Simulation summary

Compound, Space group, Theory, Hyperbolic window width ΔE [eV], Metric chroma (C*), CIELAB lightness, a* (CIE 1976 L*a*b*), Colour coordinate b*, Plasma energy (minimum over polarisation directions) [eV]
Ba₂Zn, "I4/mmm, #139", r2SCAN+rVV10, 0.00, 10, 78, 0.00, 10, 3.10
YSiCl, "P3̄m1, #164", r2SCAN+rVV10, 0.70, 11, 71, 8, 7, 0.12